When hexagonal Zr5Ge3 (space group P6_3/mcm) is calculated with r2SCAN+rVV10, the cohesive energy is 6.16 eV per atom.

When F-43m ScNiSb(100) on I4/mmm Sr2TiO4(001) is calculated with r2SCAN+rVV10, the work of separation is 0.904 J/m², the shortest distance across is 1.89 Å and the interface dipole is 1.88 eV.

We ran r2SCAN on cubic Y4SeS3 (space group Pm-3m) and found that its volume is 21.8 Å³/atom.

When the Sc(In) defect in trigonal In2Sc4O9 (space group P-3c1) (in the growth that favours it most) is calculated with r2SCAN with HSE06 band edges (remark: further charges may be stable), the formation energy with Fermi level at valence band top (charge 0) is -0.07 eV.

We ran QSGW with the vertex on Sn2P2Se6 (space group P21/c) (on the r2SCAN+rVV10 structure) and found that its computed least direct gap is 2.22 eV. Experimentally, it has a band gap of 1.73 eV (single crystal).

We ran PET-OMAD-S (machine-learned potential) on the Si(Ni)⁰ defect (13-fold site) in orthorhombic Ni2Si (space group Pmmn) (36-atom cell, Si-rich) and found that its formation energy is 0.27 eV.

When monoclinic PrP5 (space group P2_1/m) is calculated with r2SCAN, the elastic constant (C44) is 33.6 GPa, the elastic constant (C55) is 33.8 GPa, the elastic constant (C66) is 39.2 GPa, the elastic constant (C15) is -21.4 GPa, the elastic constant (C25) is -3.9 GPa and the elastic constant (C35) is -12.4 GPa.

When CuMg2AlSe4 (space group I-42m) is calculated with r2SCAN, the energy above hull is 18 meV/atom, the cohesive energy is 3.72 eV/atom and the density is 3.95 g/cm³.

When ZrTi4Co (space group C2/m) is calculated with r2SCAN, the resistivity times mean free path along worst axis is 42.3 ×10⁻¹⁶ Ω m².

When Ru(0001) deposited on GaPO4(01−12) is calculated with r2SCAN+rVV10 with HSE06 band edges, the electron barrier is 2.09 eV.

We ran r2SCAN+U on trigonal NiSrTeO6 (space group P312) and found that its rms displacement along one axis at 0 K (Sr) is 0.041 Å, its rms displacement along one axis at 0 K (Ni) is 0.034 Å, its rms displacement along one axis at 0 K (Te) is 0.029 Å and its rms displacement along one axis at 0 K (O) is 0.055 Å.

When tetragonal AlCu6Si (space group P4/mmm) is calculated with r2SCAN, the shear modulus is 63.7 GPa, the Young's modulus is 169 GPa, the Poisson ratio is 0.32, the density is 7.66 g/cm³, the hydrostatic bulk modulus is 160 GPa and the universal anisotropy index is 1.4.

We ran r2SCAN+rVV10 with HSE06 band edges on monoclinic SrSiO3(10-1)/zircon-type YVO4(100) and found that its valence offset (film less substrate) is 0.25 eV and its conduction offset (film less substrate) is 2.25 eV.

When Fe74.8B18Co5Nb2Ag0.2 metallic glass is calculated with r2SCAN (remark: a learned potential made the glass), the harmonic heat capacity (100 K) is 0.230 J/(g K), the harmonic heat capacity (150 K) is 0.330 J/(g K), the harmonic heat capacity (200 K) is 0.389 J/(g K), the harmonic heat capacity (250 K) is 0.425 J/(g K), the harmonic heat capacity (300 K) is 0.448 J/(g K) and the harmonic heat capacity (400 K) is 0.474 J/(g K).

When NaRh2GeAs (space group I4mm) is calculated with r2SCAN, the field gradient Vzz (Na) is -0.65 ×10²¹ V/m², the field gradient's asymmetry (Na) is 0.00, the quadrupole coupling size (Na) is 1.64 MHz, the highest NQR line (Na) is 0.820 MHz, the field gradient Vzz (Rh) is -0.66 ×10²¹ V/m² and the field gradient's asymmetry (Rh) is 0.52.

We ran PBEsol+DMFT on cubic Al2NiPt (space group Fm-3m) and found that its largest lasting moment of a d shell in the paramagnet is 0.052 μB, its largest instantaneous moment of a d shell is 0.924 μB and its mass enhancement of the quasiparticles is 1.127.

We ran r2SCAN+rVV10 on a-Ta2O5-TiO2-HfO2 (22.4 mol% TiO2 and 17.6 mol% HfO2, balance Ta2O5) (remark: a learned potential made the glass) and found that its density is 7.48 g/cm³.

When orthorhombic TiNiZnO4 (space group Imma) (at 300 K) is calculated with r2SCAN+U, the lattice thermal conductivity (a) is 11 W/(m K), the lattice thermal conductivity (b) is 15 W/(m K) and the lattice thermal conductivity (c) is 9.4 W/(m K).

When tetragonal Bi2NiFeHf2 (space group I-42d) is calculated with r2SCAN, the highest phonon frequency is 282 cm-1, the highest longitudinal phonon frequency at gamma is 280 cm-1, the mean phonon frequency is 150 cm-1, the Debye temperature of the mean phonon frequency is 288 K, the widest phonon gap is 29 cm-1 and the zero point energy is 27.9 meV/atom.

When hexagonal SnSc2 (space group P6_3/mmc) is calculated with r2SCAN, the colour CIELAB (L*) is 76, the colour CIELAB (a*) is -4, the colour CIELAB (b*) is 4 and the colour CIELAB (C*) is 6.

When orthorhombic AlPtSc (space group Pnma) is calculated with r2SCAN, the interband ε2 (0.5 eV) is 45, the interband ε2 (0.75 eV) is 53, the interband ε2 (1 eV) is 43, the interband ε2 (1.25 eV) is 26, the interband ε2 (1.5 eV) is 21 and the interband ε2 (2 eV) is 16.

When PrGaO3 (space group Pnma) is calculated with r2SCAN (remark: 4f levels left out), the computed least direct gap is 4.57 eV.

When tetragonal Bi4GaBa4 (space group P4_2/nmc) is calculated with r2SCAN+rVV10, the computed band gap is 0.00 eV.

When monoclinic MoHgO4 (space group C2/c) (-1.2% biaxial strain in the (100) plane) is calculated with r2SCAN+SOC, the energy relative to the unstrained cell is 1.112 meV/atom and the mean in-plane stress, positive in tension is -1.103 GPa.

We ran r2SCAN on monoclinic Sn2ZnCa2 (space group C2/m) and found that its shear modulus is 29.7 GPa, its Young's modulus is 73.5 GPa, its Poisson ratio is 0.24, its density is 4.81 g/cm³, its hydrostatic bulk modulus is 46.5 GPa and its universal anisotropy index is 0.11.

When GeO (space group I4/m) is calculated with r2SCAN+rVV10, the volume is 17.0 Å³/atom.

When monoclinic La6As3SeS2 (space group C2/m) is calculated with r2SCAN+rVV10, the resistivity times mean free path along worst axis is 23.4 ×10⁻¹⁶ Ω m².

We ran r2SCAN+rVV10 on monoclinic PaCe2Rb3Se6 (space group C2/m) and found that its magnetisation is 0.12 T and its spin polarisation at Fermi level is 97 %.

We ran r2SCAN on hexagonal RuB (space group P6_3/mmc) and found that its interband ε2 (3 eV) is 17 and its interband ε2 (5 eV) is 12.

We ran r2SCAN on hexagonal HfScN (space group P-6m2) and found that its phonon-limited resistivity at 300 K is 35.1 μΩ cm.

We ran r2SCAN+rVV10 on AgZnBr3 (space group C2/m) and found that its mean electron effective mass is 0.30 m_e.

When MgHg (space group Pm-3m) is calculated with r2SCAN, the interband ε2 (0.5 eV) is 138, the interband ε2 (0.75 eV) is 27, the interband ε2 (1 eV) is 10, the interband ε2 (1.25 eV) is 5.1, the interband ε2 (1.5 eV) is 4.5 and the interband ε2 (2 eV) is 4.5.